Calculated properties

Tl2Pa3Se8 in #12 was studied in HSE06, where its max abs(m) in Pa atomic spheres equals 0.47 μB. Within HSE06, Rb4TlZn3F12 in #229 is found to have a max abs(m) in Tl atomic spheres of 0.23 μB. Within HSE06, C14H28CoN2O12 in P-1 is found to have a max abs(m) in Co atomic spheres of 2.66 μB. Within HSE06, CsLiRu2O8 in #12 is found to have a max abs(m) in Ru atomic spheres of 0.38 μB and a max abs(m) in O atomic spheres of 0.11 μB. Within HSE06, Fe2HfSnO6 in #1 is found to have a max abs(m) in Fe atomic spheres of 3.41 μB. Within HSE06, Mg3MnO2(BO3)2 in #12 is found to have a max abs(m) in Mn atomic spheres of 2.78 μB. Within HSE06, CaMn2Cm2Ti2O12 in P1 is found to have a max abs(mCm) within atomic spheres of 6.45 μB and a max abs(m) in Mn atomic spheres of 2.57 μB. Ni2ScGeO6 in #1 was studied in HSE06, where its max abs(m) in Ni atomic spheres equals 1.67 μB. Within HSE06, HgRu(SO4)2 in #2 is found to have a max abs(m) in Ru atomic spheres of 0.65 μB and a max abs(m) in Hg atomic spheres of 0.40 μB. Rb3TiCl4F2 in I4/mmm was studied in HSE06, where its max abs(m) in Ti atomic spheres equals 0.65 μB. Within HSE06, Ca3CuRhO6 in #15 is found to have a max abs(m) in Cu atomic spheres of 0.70 μB and a max abs(m) in Rh atomic spheres of 0.56 μB. KZnCrF6 in #163 was studied in HSE06, where its max abs(m) in Cr atomic spheres equals 2.44 μB. Cr2AmF12 in #2 was studied in HSE06, where its max abs(m) in Am atomic spheres equals 4.56 μB and its max abs(m) in Cr atomic spheres equals 1.54 μB. Cr(SO4)F in #15 was studied in HSE06, where its max abs(m) in Cr atomic spheres equals 2.42 μB. Within HSE06, Sr2La2MgMnO8 in #12 is found to have a max abs(m) in Mn atomic spheres of 2.54 μB. Within HSE06, CsPbVI6 in #1 is found to have a max abs(m) in V atomic spheres of 1.97 μB.